compound	space group	functional	result
Ag₅Zn₂Al₂	P1̄	r2SCAN meta-GGA	stiffness matrix element C26 -7.0 GPa; stiffness matrix element C34 -7.1 GPa; stiffness matrix element C36 -6.5 GPa
Tl3SbS4	P-1	r2SCAN+rVV10	stiffness matrix element C11 45.6 GPa; stiffness matrix element C12 15.4 GPa; stiffness matrix element C13 12.2 GPa; stiffness matrix element C22 41.7 GPa; stiffness matrix element C23 13.6 GPa; stiffness matrix element C33 37.2 GPa
Mg₅NiO₆	C2/m	r2SCAN+U	stiffness matrix element C44 123 GPa; stiffness matrix element C55 123 GPa; stiffness matrix element C66 134 GPa; stiffness matrix element C15 14.7 GPa; stiffness matrix element C25 -15.0 GPa; stiffness matrix element C35 0.0 GPa
CaHf(PO4)2	C2/m	r2SCAN meta-GGA	stiffness matrix element C11 110 GPa; stiffness matrix element C12 52.3 GPa; stiffness matrix element C13 31.1 GPa; stiffness matrix element C22 229 GPa; stiffness matrix element C23 59.6 GPa; stiffness matrix element C33 114 GPa
La2Pt4In5	Fmmm	r2SCAN meta-GGA	stiffness matrix element C44 48.2 GPa; stiffness matrix element C55 35.3 GPa; stiffness matrix element C66 32.6 GPa
K₂CaP₂O₇	P2₁/c	r2SCAN meta-GGA	stiffness matrix element C44 21.5 GPa; stiffness matrix element C55 19.4 GPa; stiffness matrix element C66 37.2 GPa; stiffness matrix element C15 2.2 GPa; stiffness matrix element C25 -13.0 GPa; stiffness matrix element C35 -4.7 GPa
CrSnSbO6	P42nm	r2SCAN+U and HSE06	stiffness matrix element C11 276 GPa; stiffness matrix element C12 186 GPa; stiffness matrix element C13 148 GPa; stiffness matrix element C33 465 GPa; stiffness matrix element C44 114 GPa; stiffness matrix element C66 218 GPa
BiFe2InO6	R3	r2SCAN+U and HSE06	stiffness matrix element C15 -6.7 GPa
FeTaTe₂	Cm	r2SCAN+rVV10	stiffness matrix element C44 9.5 GPa; stiffness matrix element C55 8.8 GPa; stiffness matrix element C66 35.7 GPa; stiffness matrix element C15 -2.2 GPa; stiffness matrix element C25 1.8 GPa; stiffness matrix element C35 0.0 GPa
Mn2NiPd6	Fmmm	r2SCAN meta-GGA	stiffness matrix element C11 201 GPa; stiffness matrix element C12 152 GPa; stiffness matrix element C13 128 GPa; stiffness matrix element C22 199 GPa; stiffness matrix element C23 136 GPa; stiffness matrix element C33 204 GPa
C20H14CdO10	P-1	r2SCAN+rVV10	stiffness matrix element C11 40.3 GPa; stiffness matrix element C12 13.8 GPa; stiffness matrix element C13 21.5 GPa; stiffness matrix element C22 28.8 GPa; stiffness matrix element C23 8.1 GPa; stiffness matrix element C33 68.4 GPa
SrFe₄Sn₆	Fmm2	r2SCAN meta-GGA	stiffness matrix element C11 103 GPa; stiffness matrix element C12 49.3 GPa; stiffness matrix element C13 45.6 GPa; stiffness matrix element C22 89.0 GPa; stiffness matrix element C23 49.7 GPa; stiffness matrix element C33 123 GPa
Ca8In2SiN4	Ibam	r2SCAN meta-GGA	stiffness matrix element C11 93.4 GPa; stiffness matrix element C12 23.4 GPa; stiffness matrix element C13 20.3 GPa; stiffness matrix element C22 90.9 GPa; stiffness matrix element C23 18.8 GPa; stiffness matrix element C33 118 GPa
CrNi₅	Cmmm	r2SCAN meta-GGA	stiffness matrix element C11 272 GPa; stiffness matrix element C12 158 GPa; stiffness matrix element C13 152 GPa; stiffness matrix element C22 287 GPa; stiffness matrix element C23 156 GPa; stiffness matrix element C33 275 GPa
YAlCO	P6₃mc	r2SCAN meta-GGA	stiffness matrix element C11 304 GPa; stiffness matrix element C12 80.1 GPa; stiffness matrix element C13 104 GPa; stiffness matrix element C33 285 GPa; stiffness matrix element C44 114 GPa
ScAg₃	Pmmn	r2SCAN meta-GGA	stiffness matrix element C44 38.2 GPa; stiffness matrix element C55 30.0 GPa; stiffness matrix element C66 27.4 GPa
V₂RhC	R3m	r2SCAN meta-GGA	stiffness matrix element C11 399 GPa; stiffness matrix element C12 190 GPa; stiffness matrix element C13 166 GPa; stiffness matrix element C33 461 GPa; stiffness matrix element C44 72.8 GPa; stiffness matrix element C14 12.4 GPa
HfCu2Si2	I4/mmm	r2SCAN meta-GGA	stiffness matrix element C11 235 GPa; stiffness matrix element C12 117 GPa; stiffness matrix element C13 121 GPa; stiffness matrix element C33 256 GPa; stiffness matrix element C44 75.9 GPa; stiffness matrix element C66 85.8 GPa
BaSbAs₂	C2/m	r2SCAN+rVV10	stiffness matrix element C44 16.5 GPa; stiffness matrix element C55 30.8 GPa; stiffness matrix element C66 29.3 GPa; stiffness matrix element C15 3.2 GPa; stiffness matrix element C25 0.1 GPa; stiffness matrix element C35 2.1 GPa
C13H11NSSe	P-1	r2SCAN+rVV10	stiffness matrix element C45 2.7 GPa; stiffness matrix element C46 1.3 GPa; stiffness matrix element C56 3.0 GPa
C₁₁H₁₃ClN₂O	P1̄	r2SCAN+rVV10	stiffness matrix element C24 0.2 GPa; stiffness matrix element C25 3.7 GPa; stiffness matrix element C26 -2.5 GPa; stiffness matrix element C34 2.5 GPa; stiffness matrix element C35 4.3 GPa; stiffness matrix element C36 0.5 GPa
Zr₃Au₂Al₄	C2/m	r2SCAN meta-GGA	stiffness matrix element C11 239 GPa; stiffness matrix element C12 89.3 GPa; stiffness matrix element C13 65.6 GPa; stiffness matrix element C22 243 GPa; stiffness matrix element C23 85.7 GPa; stiffness matrix element C33 223 GPa
Fe₈O₉	P1̄	r2SCAN+U	stiffness matrix element C11 235 GPa; stiffness matrix element C12 108 GPa; stiffness matrix element C13 107 GPa; stiffness matrix element C22 261 GPa; stiffness matrix element C23 118 GPa; stiffness matrix element C33 252 GPa
SrCu₆Al	Immm	r2SCAN meta-GGA	stiffness matrix element C11 180 GPa; stiffness matrix element C12 46.2 GPa; stiffness matrix element C13 70.4 GPa; stiffness matrix element C22 62.3 GPa; stiffness matrix element C23 75.6 GPa; stiffness matrix element C33 134 GPa